r2SCAN predicts that Ni2In9 [P2/m] has a hull distance of 78 meV/atom, a cohesive energy of 2.84 eV/atom, a DOS(EF) of 0.40 per eV per atom, a bare linear specific-heat coefficient γb of 10.4 mJ/(mol K²) and a volumetric mass density of 7.61 g/cm3.
r2SCAN predicts that CaRhZn [Imma] has a hull distance of 0.0 meV/atom, a cohesive energy of 3.51 eV/atom, a DOS(EF) of 0.47 per eV per atom, a bare linear specific-heat coefficient γb of 3.30 mJ/(mol K²) and a volumetric mass density of 6.44 g/cm3.
r2SCAN gives MgZr2Au6 [C2/m] a hull distance of 35 meV/atom, a cohesive energy of 4.33 eV/atom, a DOS(EF) of 0.38 per eV per atom, a bare linear specific-heat coefficient γb of 8.01 mJ/(mol K²), a volumetric mass density of 13.85 g/cm3 and a DFT+SOC formation energy of -0.612 eV/atom.
r2SCAN+rVV10 predicts that TlIn2UTe4 [P2/m] has a hull distance of 89 meV/atom, a cohesive energy of 3.51 eV/atom, a DOS(EF) of 0.34 per eV per atom, a bare linear specific-heat coefficient γb of 6.40 mJ/(mol K²), a volumetric mass density of 7.29 g/cm3 and a DFT+SOC formation energy of -0.524 eV/atom.
r2SCAN gives Ag2AuSn4 [C2/m] a hull distance of 71 meV/atom, a cohesive energy of 3.14 eV/atom, a DOS(EF) of 0.36 per eV per atom, a bare linear specific-heat coefficient γb of 5.88 mJ/(mol K²), a volumetric mass density of 8.98 g/cm3 and a DFT+SOC formation energy of 0.028 eV/atom.
r2SCAN predicts that RhIn3 [Pnma] has a hull distance of 25 meV/atom, a cohesive energy of 3.53 eV/atom, a DOS(EF) of 0.39 per eV per atom, a bare linear specific-heat coefficient γb of 3.72 mJ/(mol K²) and a volumetric mass density of 8.98 g/cm3.
r2SCAN gives TiW3 [Immm] a hull distance of 23 meV/atom, a cohesive energy of 7.20 eV/atom, a DOS(EF) of 0.74 per eV per atom, a bare linear specific-heat coefficient γb of 6.92 mJ/(mol K²), a volumetric mass density of 15.71 g/cm3 and a DFT+SOC formation energy of -0.044 eV/atom.
r2SCAN gives DyGa3 [Pm-3m] a hull distance of 33 meV/atom, a DOS(EF) of 0.42 per eV per atom, a bare linear specific-heat coefficient γb of 3.96 mJ/(mol K²) and a volumetric mass density of 8.15 g/cm3.
r2SCAN gives Mg4Pd2GaAl [P-6m2] a hull distance of 23 meV/atom, a cohesive energy of 3.19 eV/atom, a DOS(EF) of 0.28 per eV per atom, a bare linear specific-heat coefficient γb of 5.28 mJ/(mol K²) and a volumetric mass density of 4.69 g/cm3.
r2SCAN+rVV10 predicts that AgIn3As2Te2 [P-4m2] has a hull distance of 10 meV/atom, a cohesive energy of 3.11 eV/atom, a DOS(EF) of 0.002 per eV per atom, a bare linear specific-heat coefficient γb of 0.032 mJ/(mol K²), a volumetric mass density of 5.80 g/cm3 and a DFT+SOC formation energy of -0.331 eV/atom.
r2SCAN gives BaLaMn2O6 [P4/mmm] a hull distance of 3 meV/atom, a cohesive energy of 5.76 eV/atom, a DOS(EF) of 0.10 per eV per atom, a bare linear specific-heat coefficient γb of 2.4 mJ/(mol K²) and a volumetric mass density of 6.74 g/cm3.
r2SCAN predicts that Sr2Mg5In5 [Pmmm] has a hull distance of 86 meV/atom, a cohesive energy of 2.28 eV/atom, a DOS(EF) of 0.38 per eV per atom, a bare linear specific-heat coefficient γb of 10.7 mJ/(mol K²) and a volumetric mass density of 4.41 g/cm3.